Compound & Space group & Theory & Result \\
\hline
CdZn4Lu6Si & No. 65 & r2SCAN & conventional cell volume (Z = 2) 505.1 Å³ \\
vacancy-ordered double perovskite Rb2SnBr6 & Fm-3m & r2SCAN & cell volume V (Z = 4) 1246 Å³ \\
BaMn2Bi2 & I4/mmm & PBEsol & volume of the unit cell (10 atoms) 272.6 Å³ \\
Ag2Ge4O9 & No. 29 & PBEsol & unit-cell volume (60 atoms) 729.1 Å³ \\
GeSi4H2I & No. 12 & r2SCAN+rVV10 & unit cell volume 689.3 Å³; number of atoms in the cell 32 \\
palladium monotelluride & No. 216 & LDA & cell volume V (Z = 4) 202.6 Å³; volume per atom 25.33 Å³ \\
Pd2Te3 & No. 166 & r2SCAN+rVV10 & cell volume V (hexagonal axes, Z = 6) 707.7 Å³ \\
CBrAs & No. 160 & LDA & unit cell volume (hexagonal axes, Z = 3) 226.1 Å³ \\
FeKSi2O6 & No. 1 & r2SCAN+U & unit cell volume (20 atoms) 297.2 Å³ \\
FeLiP & No. 129 & PBEsol & cell volume (Z = 2) 77.40 Å³ \\
GeSi3 & P3m1 & PBEsol & unit cell volume 82.43 Å³; number of atoms in the cell 4 \\
ordered Al0.5In0.5N & No. 115 & LDA & volume of the conventional unit cell 49.57 Å³; number of atoms in the cell 4 \\
In3Mg2Y & No. 65 & r2SCAN & volume of the conventional unit cell 282.8 Å³; number of atoms in the cell 12 \\
Cu3AsS3Se & Cm & PBEsol & volume of the conventional unit cell (16 atoms) 296.6 Å³ \\
Ga3Ag2 & No. 164 & r2SCAN & conventional cell volume (5 atoms) 93.41 Å³ \\
SnBaAs2 & No. 140 & r2SCAN+rVV10 & unit cell volume (Z = 4) 449.8 Å³ \\
Zn4SnSe5 & No. 139 & r2SCAN & conventional cell volume (Z = 2) 409.8 Å³ \\
SnMoS3Se & P3m1 & rev-vdW-DF2 & cell volume V 126.4 Å³; number of formula units Z 1 \\
BaPbFe2O6 & P4/mmm & r2SCAN & volume of the unit cell 118.8 Å³; number of formula units Z 1 \\
HfAgAc3S7 & No. 173 & HSE06 & volume of the conventional unit cell 616.8 Å³; number of atoms in the cell 24; volume per atom 25.70 Å³ \\
WNb2TiSe2 & No. 12 & r2SCAN & volume of the unit cell (24 atoms) 432.5 Å³; volume per atom 18.02 Å³ \\
Pb2TlCl5 & No. 14 & r2SCAN+rVV10 & cell volume 867.8 Å³; number of formula units Z 4; volume per atom 27.12 Å³ \\
MoNaSi2O6 & No. 2 & r2SCAN & unit-cell volume (20 atoms) 222.0 Å³ \\
Ga2Tl2S3Te & No. 156 & HSE06+D3(BJ) & unit cell volume (8 atoms) 204.0 Å³ \\
Zr5Ge2 & No. 15 & r2SCAN & cell volume (28 atoms) 590.8 Å³ \\
Ba2Te3 & No. 109 & PBE & cell volume 789.7 Å³; number of formula units Z 4 \\
IrCoCeGe2 & No. 119 & PET-OMat-S (machine-learned potential) & unit cell volume (Z = 2) 174.6 Å³ \\
ordered AlP0.4As0.6 & No. 160 & r2SCAN & cell volume V (hexagonal axes) 657.6 Å³; number of atoms in the cell 30; volume per atom 21.92 Å³ \\
iron diantimonide & No. 58 & r2SCAN & volume of the unit cell 126.3 Å³; number of atoms in the cell 6 \\
AsVO4 & No. 63 & SevenNet-0 (machine-learned potential) & unit cell volume (24 atoms) 298.9 Å³ \\
beta-Cr2N & P-31m & PBEsol & volume of the unit cell (Z = 3) 84.09 Å³; volume per atom 9.344 Å³ \\
potassium tritelluride & No. 62 & r2SCAN+rVV10 & conventional cell volume (Z = 4) 736.0 Å³; volume per atom 36.80 Å³ \\